DFT results

L21 ScCu2In, (100)-oriented surface, outermost layer half a layer of Cu, subsurface ScIn; r2SCAN; isotropic part of the surface stress tensor (positive for tension): 1.2 N/m